CrIr5P (space group P4/mmm) by DFT-r2SCAN -> resistivity–mean free path product along the worst axis 13.0 ×10⁻¹⁶ Ω m², spin polarisation of the current 0.0 %
La3V2N6 (space group I4/mmm) by DFT-r2SCAN -> resistivity–mean free path product along the worst axis 216 ×10⁻¹⁶ Ω m²
LaVN2 (space group C2) by DFT-r2SCAN -> resistivity–mean free path product along the worst axis 138 ×10⁻¹⁶ Ω m²
SrIn6Sn2 (space group P4/mmm) by DFT-r2SCAN -> resistivity–mean free path product along the worst axis 17.3 ×10⁻¹⁶ Ω m²
AuSb3 (space group Cmmm) by r²SCAN+rVV10 -> resistivity–mean free path product along the worst axis 9.58 ×10⁻¹⁶ Ω m²
YTiAu4 (space group P4/mmm) by DFT-r2SCAN -> resistivity–mean free path product along the worst axis 53.8 ×10⁻¹⁶ Ω m²
LaPd2Al9 (space group I41/amd) by DFT-r2SCAN -> resistivity–mean free path product along the worst axis 24.9 ×10⁻¹⁶ Ω m²
Nb3Pt4Al2 (space group C2/m) by DFT-r2SCAN -> resistivity–mean free path product along the worst axis 34.9 ×10⁻¹⁶ Ω m²